Simulation summary

r²SCAN+rVV10 run on tetragonal GeZrO₃ (space group I4/m, tetragonal) finished: volume of the conventional unit cell = 614.0 Å³, number of formula units Z = 8
r2SCAN run on rhombohedral K₄H₄O₃ (space group R3m, rhombohedral) finished: volume of the conventional unit cell (hexagonal axes, 33 atoms) = 532.3 Å³
PBEsol run on orthorhombic MgHF (space group I2₁2₁2₁, orthorhombic) finished: conventional cell volume = 303.1 Å³, number of formula units Z = 4
PBEsol+D3(BJ)+U run on chalcopyrite SnZnAs₂ finished: cell volume (Z = 4) = 383.9 Å³
r2SCAN run on cubic PtN₂ (space group Pa3̄, cubic) finished: conventional cell volume (12 atoms) = 112.0 Å³
r2SCAN run on rhombohedral Zr₂Y₂N₃ (space group R3̄m, rhombohedral) finished: volume of the conventional unit cell (hexagonal axes, 21 atoms) = 323.6 Å³, volume per atom = 15.41 Å³
r2SCAN run on orthorhombic TaPa₂LiO₈ (space group C222₁, orthorhombic) finished: volume of the unit cell (48 atoms) = 660.5 Å³, volume per atom = 13.76 Å³
rMS-RPBEl run on CuAl2-type CuIn₂ finished: unit-cell volume (Z = 4) = 235.6 Å³, volume per atom = 19.63 Å³
SevenNet-0 (machine-learned potential) run on rhombohedral NiBaSi₂ (space group R3m, rhombohedral) finished: cell volume V (hexagonal axes) = 254.3 Å³, number of formula units Z = 3
PBEsol run on monoclinic BiSbGe₂O₇ (space group C2, monoclinic) finished: cell volume = 312.6 Å³, number of atoms in the cell = 22
r2SCAN run on trigonal AlZnPd₄Zr₂ (space group P3̄m1, trigonal) finished: volume of the conventional unit cell (Z = 1) = 136.1 Å³, volume per atom = 17.02 Å³
r2SCAN run on orthorhombic Sn₂Pt₂TaSc (space group Pmn2₁, orthorhombic) finished: volume of the conventional unit cell (12 atoms) = 249.2 Å³